DFT results

According to r2SCAN, HoNbO4 (P2/c) has a formation energy from the elements of -3.5 eV per atom.
According to HSE06+D3, CdZn2O3 (Cmc2_1, #36) has a calculated minimum direct energy gap of 1.90 eV, a ρ of 6.25 g/cc and an energy relative to competing phases of 28 meV/atom.
At the WC level, Pt5NiZn4 (P4/mmm, #123) shows a formation energy from the elements of -0.5 eV per atom.
According to r2SCAN, AgAu5Sb6 (C2/m, #12) has an imaginary part of the interband dielectric function at 0.5 eV of 133, an imaginary part of the interband dielectric function at 0.75 eV of 62, an imaginary part of the interband dielectric function at 1 eV of 32, an imaginary part of the interband dielectric function at 1.25 eV of 24, an imaginary part of the interband dielectric function at 1.5 eV of 23 and an imaginary part of the interband dielectric function at 2 eV of 16.